DFT results

Calculations on orthorhombic NH₄LiZnBr₄ (Pna2₁) with r2SCAN meta-GGA yield a unit-cell volume of 950.4 Å³, a number of formula units Z of 4 and a volume per atom of 21.60 Å³.

With GFN1-xTB (tight binding), we obtain for orthorhombic TiSi₄C₅ (Imm2) a unit-cell volume of 226.3 Å³ and a number of atoms in the cell of 20.

Calculations on orthorhombic ordered LaAl₀.₅Ga₀.₅ (Cmcm) with r2SCAN+SOC yield a unit-cell volume (16 atoms) of 413.3 Å³.

Calculations on monoclinic GaIn₅Sb₅As (Cm) with AM05 yield a unit-cell volume (Z = 2) of 797.6 Å³ and a volume per atom of 33.23 Å³.